Within r²SCAN, RhPtZnGa [F-43m] is found to have a 4d-projected local density of states at the Fermi level per eV per rhodium atom of 1.12, a 5d-projected local density of states at the Fermi level per eV per platinum atom of 0.48, a 3d-projected local density of states at the Fermi level per eV per zinc atom of 0.008, a 4s-projected local density of states at the Fermi level per eV per gallium atom of 0.035 and a 4p-projected local density of states at the Fermi level per eV per gallium atom of 0.45. Ac2AgIrO8 [P-1] was studied in r²SCAN, where its 4d-projected local density of states at the Fermi level per eV per silver atom equals 0.010, its 6d-projected local density of states at the Fermi level per eV per actinium atom equals 0.011, its 5f-projected local density of states at the Fermi level per eV per actinium atom equals 0.004, its 5d-projected local density of states at the Fermi level per eV per iridium atom equals 0.30 and its 2p-projected local density of states at the Fermi level per eV per oxygen atom equals 0.077. Within r²SCAN, NbPt4 [Imma] is found to have a 4d-projected local density of states at the Fermi level per eV per niobium atom of 0.33 and a 5d-projected local density of states at the Fermi level per eV per platinum atom of 0.34. Within r²SCAN, LaNi2Al3 [Cmcm] is found to have a 5d-projected local density of states at the Fermi level per eV per lanthanum atom of 0.71, a 4f-projected local density of states at the Fermi level per eV per lanthanum atom of 0.074, a 3d-projected local density of states at the Fermi level per eV per nickel atom of 0.44 and a 3p-projected local density of states at the Fermi level per eV per aluminum atom of 0.22.